Calculated properties

Ba3Mn2V4O14F2 [C2/m], at 300 K by r2SCAN+U → cubic forces at classical thermal displacements percent of harmonic 15, four phonon percent of heat carrying phonons scattering 13, tunnelling percent of conductivity 20